First-principles data

When Cl8 F1 Tc2 (space group #12) is calculated with r2SCAN+rVV10, the 4d orbital population per Tc atom (occupied states) is 5.0, the Tc 4d-band center vs. EF (occupied states) is -3.45 eV, the 3p orbital population per Cl atom (occupied states) is 5.2, the Cl 3p-band center vs. EF (occupied states) is -2.62 eV, the 2p orbital population per F atom (occupied states) is 5.6 and the F 2p-band center vs. EF (occupied states) is -5.57 eV.
We ran r2SCAN on In8 Sr2 Zn1 (space group #123) and found that its 3d orbital population per Zn atom (occupied states) is 9.9, its Zn 3d-band center vs. EF (occupied states) is -7.75 eV, its 5s orbital population per In atom (occupied states) is 1.3, its In 5s-band center vs. EF (occupied states) is -5.07 eV, its 5p orbital population per In atom (occupied states) is 2.1 and its In 5p-band center vs. EF (occupied states) is -2.65 eV.
When Br5 Cs2 O1 Tc1 (space group #107) is calculated with r2SCAN+rVV10, the 5p orbital population per Cs atom (occupied states) is 6.0, the cesium 5p band centre (filled states only, valence band top at zero) is -7.30 eV, the 4d orbital population per Tc atom (occupied states) is 5.1, the technetium 4d band centre (filled states only, valence band top at zero) is -3.74 eV, the 2p orbital population per O atom (occupied states) is 4.4 and the oxygen 2p band centre (filled states only, valence band top at zero) is -5.62 eV.
We ran r2SCAN on Cu3 Y2 Zn1 (space group #69) and found that its 4d orbital population per Y atom (occupied states) is 2.3, its Y 4d-band center vs. EF (occupied states) is -2.23 eV, its 3d orbital population per Cu atom (occupied states) is 9.7, its Cu 3d-band center vs. EF (occupied states) is -3.22 eV, its 3d orbital population per Zn atom (occupied states) is 9.9 and its Zn 3d-band center vs. EF (occupied states) is -7.48 eV.
When La2Cu3SnGe4 (space group P-4m2) is calculated with r2SCAN, the 5s orbital population per Sn atom (occupied states) is 1.3, the Sn 5s-band center vs. EF (occupied states) is -8.47 eV, the 5p orbital population per Sn atom (occupied states) is 2.5, the Sn 5p-band center vs. EF (occupied states) is -4.74 eV, the 4s orbital population per Ge atom (occupied states) is 1.4 and the Ge 4s-band center vs. EF (occupied states) is -8.93 eV.
We ran r2SCAN on Pd4 Sb3 Sn1 (space group #44) and found that its 5s orbital population per Sb atom (occupied states) is 1.7, its Sb 5s-band center vs. EF (occupied states) is -9.70 eV, its 5p orbital population per Sb atom (occupied states) is 3.3 and its Sb 5p-band center vs. EF (occupied states) is -3.62 eV.
We ran r2SCAN+U on Ba3 Mo1 Nb2 O9 (space group #164) and found that its 2p orbital population per O atom (occupied states) is 5.0 and its O 2p-band center vs. EF (occupied states) is -5.41 eV.
When ordered AgIn0.5Al0.5 (space group #12) is calculated with r2SCAN, the 3p orbital population per Al atom (occupied states) is 2.3 and the Al 3p-band center vs. EF (occupied states) is -3.83 eV.
We ran r2SCAN+U on NaMoSiO5 (space group C2/c) and found that its 4d orbital population per Mo atom (occupied states) is 3.4, its molybdenum 4d band centre (filled states only, valence band top at zero) is -5.17 eV, its 3p orbital population per Si atom (occupied states) is 0.9, its silicon 3p band centre (filled states only, valence band top at zero) is -5.63 eV, its 2p orbital population per O atom (occupied states) is 5.0 and its oxygen 2p band centre (filled states only, valence band top at zero) is -4.14 eV.
When Mg2Rh4GaSi (space group P4/mmm) is calculated with r2SCAN, the 3p orbital population per Si atom (occupied states) is 2.9 and the Si 3p-band center vs. EF (occupied states) is -4.61 eV.
We ran r2SCAN+rVV10 on Na3 Nb1 Se6 Tl2 (space group #12) and found that its 6s orbital population per Tl atom (occupied states) is 1.5, its Tl 6s-band center vs. EF (occupied states) is -5.36 eV, its 6p orbital population per Tl atom (occupied states) is 1.4, its 4d orbital population per Nb atom (occupied states) is 3.8, its 4p orbital population per Se atom (occupied states) is 4.7 and its Se 4p-band center vs. EF (occupied states) is -2.43 eV.
When C7H7Ag2BrO8S (space group #2) is calculated with r2SCAN+rVV10, the 4d orbital population per Ag atom (occupied states) is 9.9, the silver 4d band centre (filled states only, valence band top at zero) is -1.56 eV, the 1s orbital population per H atom (occupied states) is 0.4, the hydrogen 1s band centre (filled states only, valence band top at zero) is -7.19 eV, the 2p orbital population per C atom (occupied states) is 2.6 and the carbon 2p band centre (filled states only, valence band top at zero) is -5.49 eV.
When Ni5 Pd1 Sb1 Te2 (space group #107) is calculated with r2SCAN, the 3d orbital population per Ni atom (occupied states) is 8.9, the Ni 3d-band center vs. EF (occupied states) is -1.96 eV, the 4d orbital population per Pd atom (occupied states) is 9.3, the Pd 4d-band center vs. EF (occupied states) is -3.09 eV, the 5s orbital population per Sb atom (occupied states) is 1.6 and the Sb 5s-band center vs. EF (occupied states) is -11.13 eV.
We ran r2SCAN on YHfPd2 (space group P4/mmm) and found that its 4d orbital population per Y atom (occupied states) is 2.0, its Y 4d-band center vs. EF (occupied states) is -2.10 eV, its 5d orbital population per Hf atom (occupied states) is 2.9, its Hf 5d-band center vs. EF (occupied states) is -2.91 eV, its 4d orbital population per Pd atom (occupied states) is 9.2 and its Pd 4d-band center vs. EF (occupied states) is -3.75 eV.
We ran r2SCAN+rVV10 on Rb3AuTe2 (space group R-3c) and found that its 4p orbital population per Rb atom (occupied states) is 6.0, its rubidium 4p band centre (filled states only, valence band top at zero) is -10.93 eV, its 5d orbital population per Au atom (occupied states) is 9.8, its gold 5d band centre (filled states only, valence band top at zero) is -2.95 eV, its 5s orbital population per Te atom (occupied states) is 1.8 and its tellurium 5s band centre (filled states only, valence band top at zero) is -9.58 eV.
We ran r2SCAN on Sn4 Ti3 Zr2 (space group #14) and found that its 4d orbital population per Zr atom (occupied states) is 3.2, its Zr 4d-band center vs. EF (occupied states) is -1.78 eV, its 3d orbital population per Ti atom (occupied states) is 3.0, its Ti 3d-band center vs. EF (occupied states) is -1.35 eV, its 5s orbital population per Sn atom (occupied states) is 1.3 and its Sn 5s-band center vs. EF (occupied states) is -7.98 eV.